Simulation summary

Crystal, Symmetry, Functional, Mean spin polarisation of a current that phonons alone scatter [%], Largest spin polarisation along any direction of a current that phonons alone scatter [%], Size of the mean spin polarisation of a current that phonons alone scatter [%], Phonon-limited resistivity at 300 K along the best direction [μΩ cm]
Fe5Co4Al, "R3m, rhombohedral", PBEsol, 88, 90, 88, 4.91